First-principles data

With Boltzmann equation in the hybrid HSE06, we obtain for SnGeSi4 (P2/m, no. 10) a relative coherence contribution to the lattice thermal conductivity at 300 K (BTE, HSE06) of 1.28 %, a maximum-to-minimum directional phonon thermal conductivity ratio at 300 K from HSE06 of 3.4, a smallest eigenvalue of the HSE06 κl tensor at 300 K of 7.96 W/(m K) and a HSE06 average phonon linewidth-to-frequency ratio at 300 K of 0.5 %.
Calculations on CuHg2GaS4 (I-4, no. 82) with Boltzmann equation in the hybrid HSE06 yield a relative coherence contribution to the lattice thermal conductivity at 300 K (BTE, HSE06) of 7.27 %, a max-to-min anisotropy ratio of the phonon thermal conductivity at 300 K from HSE06 BTE calculations of 1.15, a smallest eigenvalue of κ_lat (HSE06, phonon BTE, T = 300 K) of 1.28 W/(m K), a mode-averaged relative phonon linewidth ⟨Γ/ω⟩ (HSE06 + BTE, 300 K) of 3.60 % and a directionally averaged HSE06 κL at 300 K of 1.41 W/(m K).
With Boltzmann equation in the hybrid HSE06, we obtain for In2MoO6 (P42/mnm, no. 136) a relative coherence contribution to the lattice thermal conductivity at 300 K (BTE, HSE06) of 11.80 %, a max-to-min anisotropy ratio of the phonon thermal conductivity at 300 K from HSE06 BTE calculations of 1.08, a smallest eigenvalue of κ_lat (HSE06, phonon BTE, T = 300 K) of 5.56 W/(m K), a mode-averaged relative phonon linewidth ⟨Γ/ω⟩ (HSE06 + BTE, 300 K) of 4.58 %, a direction-averaged lattice thermal conductivity κ_lat at 300 K from the HSE06 phonon BTE of 5.86 W/(m K) and a directionally averaged HSE06 κL at 300 K with 20 nm grains of 3.38 W/(m K).
With Boltzmann equation in the hybrid HSE06, we obtain for Li2Si2O5 (Ccc2) a relative coherence contribution to the lattice thermal conductivity at 300 K (BTE, HSE06) of 7.19 %, a max-to-min anisotropy ratio of the phonon thermal conductivity at 300 K from HSE06 BTE calculations of 1.59, a smallest eigenvalue of the HSE06 κl tensor at 300 K of 6.44 W/(m K), a mode-averaged relative phonon linewidth ⟨Γ/ω⟩ (HSE06 + BTE, 300 K) of 1.64 % and a direction-averaged lattice thermal conductivity κ_lat at 300 K from the HSE06 phonon BTE of 8.23 W/(m K).
Calculations on RaZnOS (Cmcm, no. 63) with Boltzmann equation in the hybrid HSE06 yield a relative coherence contribution to the lattice thermal conductivity at 300 K (BTE, HSE06) of 5.11 %, a max-to-min anisotropy ratio of the phonon thermal conductivity at 300 K from HSE06 BTE calculations of 1.71, a smallest eigenvalue of the HSE06 κl tensor at 300 K of 2.12 W/(m K), a mode-averaged relative phonon linewidth ⟨Γ/ω⟩ (HSE06 + BTE, 300 K) of 3.47 % and a direction-averaged lattice thermal conductivity κ_lat at 300 K from the HSE06 phonon BTE of 2.86 W/(m K).
With Boltzmann equation in the hybrid HSE06, we obtain for Ga3AlN4 (Pm) a relative coherence contribution to the lattice thermal conductivity at 300 K (BTE, HSE06) of 0.05 %, a max-to-min anisotropy ratio of the phonon thermal conductivity at 300 K from HSE06 BTE calculations of 1.30, a smallest eigenvalue of κ_lat (HSE06, phonon BTE, T = 300 K) of 128.69 W/(m K), a mode-averaged relative phonon linewidth ⟨Γ/ω⟩ (HSE06 + BTE, 300 K) of 0.30 %, a direction-averaged lattice thermal conductivity κ_lat at 300 K from the HSE06 phonon BTE of 143.63 W/(m K) and a directionally averaged HSE06 κL at 300 K with 50 nm grains of 23.5 W/(m K).